Computed values

Task: estimate the GW (G0W0@r2SCAN) result for ordered Mg₀.₂₅Cd₀.₂₅Zn₀.₅Te in #121.
Answer: computed smallest valence-to-conduction band separation at the same k-point 2.63 eV, Z_VBM 0.78, quasiparticle residue at the bottom of the conduction band 0.80, computed band-gap energy (incl. SOC) 2.36 eV and computed smallest direct gap including spin–orbit coupling (SOC) 2.36 eV

Q: What does r²SCAN give for CsCr3V2Se8 in C2/m?
A: The average spin moment per V atom including induced moments is 2 μ_B.

Task: estimate the r²SCAN result for NbWAgCu in Pmm2.
Answer: atomic volume 16 Å3/atom

Task: estimate the r2SCAN+U result for columbite-type nickel(II) metavanadate (600 K).
Answer: lattice thermal conductivity κ_L of an individual 100 nm crystallite along the a axis 2.6 W/(m K), phonon thermal conductivity in the b direction inside one 100 nm grain 2.5 W/(m K) and c-axis κ_ph within one 100 nm crystallite 3.9 W/(m K)